Simulation summary

C7H7BrOS (P212121) by r²SCAN+rVV10 -> mean Bader basin volume V_Bader of C 11.2 Å^3, mean Bader basin volume V_Bader of H 6.2 Å^3, mean Bader basin volume V_Bader of O 18.1 Å^3, mean Bader basin volume V_Bader of S 16.9 Å^3, mean Bader basin volume V_Bader of Br 36.7 Å^3
AgRhAsO6 (#163) by r²SCAN -> dNN(As–O) 1.84 Å, dNN(Rh–O) 1.94 Å, dNN(Ag–O) 2.26 Å
Rb2TlIrO4 (#119) by HSE06 -> theoretical band gap 1.26 eV
amorphous Ge28Si17Te29Se26 by r²SCAN+rVV10 (remark: a learned potential made the glass) -> harmonic lattice specific heat CV at 500 K 0.294 J g⁻¹ K⁻¹, harmonic lattice specific heat CV at 600 K 0.296 J g⁻¹ K⁻¹
MgHf (#166) by r²SCAN -> volume per atom 22.8 Å3/atom
Ta2W3 (#166), uniaxially strained by -3% along [0001] by r²SCAN -> volume per atom 16.5 Å3/atom
SiO2(100) (I-42d)/RbSmS2(10-14) junction by r²SCAN+rVV10 -> shortest nearest-neighbor distance across the interface 2.13 Å
Co3Cu2Ga8 (#65) by r²SCAN -> Ga 4p orbital occupancy per atom 2.2, barycentre of the filled part of the Ga 4p band referenced to the Fermi energy -4.02 eV
GaAlAsSb (#160), neutral native antimony interstitial (Sb_{i}), 32 atoms per supercell by GGA-PBEsol -> theoretical HOMO-LUMO energy gap ΔEHL 0.000 eV
Ba4SiAs4 (P-43n) by r²SCAN+rVV10 -> average on-site harmonic force constant for barium 59 N/m, average on-site harmonic force constant for silicon 167 N/m, average on-site harmonic force constant for arsenic 85 N/m
Ba8P5H (I-4) by diffusion Monte Carlo on cohesion (with LDA's fixed nodes, against r²SCAN+rVV10) -> DMC correction to E_coh -0.30 eV/atom
Sr3MoN4 (Pmn21) by r²SCAN -> electric field gradient Vzz at Mo 8.54 ×10²¹ V/m², asymmetry parameter η of the Mo EFG tensor 0.35, Mo quadrupolar coupling constant CQ (absolute value) 4.54 MHz, highest Mo NQR frequency 1.33 MHz
NpPu4O10 (#87) by r²SCAN -> dNN(Pu–O) 2.33 Å, dNN(Np–O) 2.34 Å
KTbSnCl6 (#163) by r²SCAN+rVV10 (remark: 4f levels left out) -> theoretical direct gap Eg^dir 4.36 eV, theoretical band gap with SOC 4.15 eV, theoretical Eg^dir (with SOC) 4.19 eV
Ca3AlO (Pm-3m), +0.5% uniaxial strain along [110] by MACE-MPA-0 (machine-learned potential) -> lowest zone-centre optic mode frequency (negative when imaginary) 124.4 cm-1
ordered Hf0.25Zr0.75Br2 (#160) by HSE06+D3 -> lowest zone-centre optic mode frequency (negative when imaginary) 96.90 cm-1